{"compound": "Ti2Co3Sn2", "space_group": "R3m", "method": "r2SCAN+DMFT at 600 K with a fixed double counting", "T_vis of a 10 nm metal film from DMFT [%]": 18, "paramagnetic gap from the DMFT optics calculation [eV]": 0.0, "DMFT optical spectral weight below 0.5 eV relative to band theory [%]": 85, "DMFT absorption coefficient at 5000 nm [per μm]": 8.6, "5000 nm optical reflectivity within DMFT [%]": 59, "DMFT solar absorptance of a flat surface [%]": 45.7}
{"compound": "ZrCoSn", "space_group": "P-62m", "method": "r2SCAN+DMFT at 600 K with a fixed double counting", "T_vis of a 10 nm metal film from DMFT [%]": 18, "paramagnetic gap from the DMFT optics calculation [eV]": 0.0, "DMFT optical spectral weight below 0.5 eV relative to band theory [%]": 84, "DMFT absorption coefficient at 5000 nm [per μm]": 13.5, "5000 nm optical reflectivity within DMFT [%]": 66, "DMFT solar absorptance of a flat surface [%]": 44.8}